Simulation summary

Crystal & Symmetry & Theory & Remark & Total magnetic moment per formula unit [μB] \\
\hline
hexagonal Sc$_{3}$CoPd$_{2}$Al$_{3}$ & No. 189 & r2SCAN & - & 1.21 \\
orthorhombic V$_{2}$BeAl$_{4}$Si & No. 25 & PBE & - & 0.00 \\
MnGeS3 & P-4 & r2SCAN+rVV10 & - & 0.00 \\
Li3H2F & Cmc21 & r2SCAN & - & 0.00 \\
La8Co2Pt3 & C2/m & r2SCAN & - & 0.00 \\
Hf2Si2AsTe & Pmma & r2SCAN & - & 0.00 \\
rhombohedral Ca$_{3}$Cu$_{2}$ & No. 148 & r2SCAN & - & 0.00 \\
tetragonal MnRh$_{4}$ & No. 87 & r2SCAN & not the ground state & 3.24 \\
Na2ZnF4 & Pbam & r2SCAN & - & 0.00 \\
monoclinic Fe$_{4}$ZnN & No. 15 & r2SCAN & - & 10.21 \\
HgCd3In5Ga3S16 & R3m & r2SCAN & - & 0.00 \\
Fe2Ni & P-3m1 & r2SCAN & - & 6.20 \\
rhombohedral Mg$_{2}$GaCr$_{3}$S$_{8}$ & No. 166 & r2SCAN & - & 0.00 \\
orthorhombic Ca$_{3}$Sn$_{2}$O$_{7}$ & No. 36 & HSE06 & - & 0.00 \\
cubic Cs$_{2}$LiAlCl$_{6}$ & No. 225 & r2SCAN+rVV10 & - & 0.00 \\
monoclinic HfVS$_{4}$ & No. 10 & AM05+SOC & - & 1.01 \\
rhombohedral Ag$_{6}$HgF$_{12}$ & No. 148 & r2SCAN & - & 4.00 \\
Y-123 (Ba$_{2}$YCu$_{3}$O$_{7}$) & - & r2SCAN & - & 0.00 \\
triclinic Na$_{6}$Ba$_{3}$Zr$_{26}$N$_{39}$ & No. 1 & r2SCAN & - & 0.00 \\
trigonal AgPdTe$_{2}$ & No. 164 & r2SCAN+rVV10 & - & 0.00 \\
tetragonal Pb$_{2}$TiNbO$_{6}$ & No. 123 & PBE & doubtful & 0.28 \\
cubic NaNi$_{2}$ & No. 227 & PBEsol & doubtful & 0.23 \\
monoclinic Mn$_{2}$CrO$_{6}$ & No. 8 & r2SCAN+U & - & 0.00 \\
monoclinic In$_{2}$Se$_{7}$ & No. 14 & r2SCAN+D4 & - & 0.00 \\
KAgPdBr6 & R3 & r2SCAN & - & 0.00 \\
zeta-Ti$_{4}$N$_{3}$ & - & r2SCAN & - & 0.00 \\
Ir2AsO5 & Immm & r2SCAN+rVV10 & the magnetic order is undecided & 0.25 \\
orthorhombic Bi$_{2}$TiFeO$_{6}$ & No. 38 & HSE06 & another spin order may be lower & 4.0 \\
triclinic Na$_{2}$CuFe$_{2}$O$_{6}$ & No. 1 & r2SCAN & - & 0.00 \\
tetragonal Nd$_{3}$Ru$_{2}$B$_{2}$N$_{3}$ & No. 139 & r2SCAN & 4f moments left out & 0.00 \\
trigonal AgCu$_{2}$Sc$_{3}$TeSe$_{5}$ & No. 157 & r2SCAN & - & 0.00 \\
hexagonal YSi$_{2}$ & - & r2SCAN & - & 0.00 \\